First-principles data

Task: estimate the r2SCAN result for Pd1 Sc3 Zn8 (R3m).
Answer: cell volume V (hexagonal axes, 36 atoms) 567.0 Å³